Simulation summary

BaSrAs (space group P2$_1$/m); r2SCAN+rVV10; interlayer spacing in the crystal: 7.78 Å; minimum interlayer atom–atom distance: 5.02 Å
IrNb$_3$S$_8$ (space group C2/c); r2SCAN+rVV10; interlayer spacing in the crystal: 5.91 Å; minimum interlayer atom–atom distance: 3.20 Å
Nb3SeBr7 (space group P3m1); r2SCAN+rVV10; interlayer spacing in the crystal: 6.43 Å; minimum interlayer atom–atom distance: 3.55 Å